First-principles data

Q: What does r²SCAN give for orthorhombic InRu2Y2 (space group Immm) (remark: metallic, and in good metals electrons carry most of the heat)?
A: The B/G is 2.74, the P-wave velocity VP is 4.56 km s⁻¹, the transverse sound velocity is 2.26 km s⁻¹, the mean sound speed is 2.54 km s⁻¹, the Debye temperature is 272 K and the minimum lattice contribution to the thermal conductivity is 0.66 W/m·K.

Task: estimate the r²SCAN+rVV10 result for monoclinic ordered Sn0.25Ge0.75Se (space group Pm).
Answer: B/G 1.43, P-wave velocity VP 3.19 km s⁻¹, transverse sound velocity 1.92 km s⁻¹, mean sound speed 2.12 km s⁻¹, Debye temperature 218 K and minimum lattice contribution to the thermal conductivity 0.46 W/m·K

Q: What does r²SCAN give for CaY6S8 (space group Fm-3m) (remark: metallic, and in good metals electrons carry most of the heat)?
A: The B/G is 1.59, the P-wave velocity VP is 6.16 km s⁻¹, the transverse sound velocity is 3.60 km s⁻¹, the mean sound speed is 3.99 km s⁻¹, the Debye temperature is 421 K and the minimum lattice contribution to the thermal conductivity is 0.93 W/m·K.

Q: What does r²SCAN give for Y4Rh3Ga (space group Pmm2) (remark: metallic, and in good metals electrons carry most of the heat)?
A: The B/G is 3.43, the P-wave velocity VP is 4.20 km s⁻¹, the transverse sound velocity is 1.93 km s⁻¹, the mean sound speed is 2.17 km s⁻¹, the Debye temperature is 231 K and the minimum lattice contribution to the thermal conductivity is 0.57 W/m·K.